Simulation summary

| compound | space group | method | spin magnetization μ₀M [T] |
|---|---|---|---|
| CrNi6Rh2 | C2/m | r²SCAN + spin-orbit coupling | 0.29 |
| V5Cr4Ru | P4/mmm | r²SCAN + spin-orbit coupling | 0.18 |